With PBE+D3(BJ), we obtain for SnPtSSe3 (P3m1) a unit-cell volume (6 atoms) of 131.4 Å³ and a volume per atom of 21.90 Å³.

With OFR2, we obtain for AgAuTe4 (P2/c) a unit-cell volume of 333.4 Å³ and a number of atoms in the cell of 12.

With vdW-DF2, we obtain for LiBiO2 (P4mm) a unit-cell volume of 63.48 Å³ and a number of atoms in the cell of 4.

With r²SCAN, we obtain for α-cristobalite aluminum phosphate a unit-cell volume (Z = 4) of 353.4 Å³.

With MACE-MPA-0 (machine-learned potential), we obtain for MgSn2O5 (Cmcm) a unit-cell volume (Z = 4) of 428.5 Å³.

Calculations on BeSnAsP (Cc) with r²SCAN yield a unit-cell volume (16 atoms) of 336.3 Å³.

With r²SCAN, we obtain for TiPt6Sn (P4/mmm) a unit-cell volume (Z = 1) of 125.6 Å³.

With r²SCAN, we obtain for Ir2ReO6 (P4_2/mnm) a unit-cell volume of 194.2 Å³ and a number of formula units Z of 2.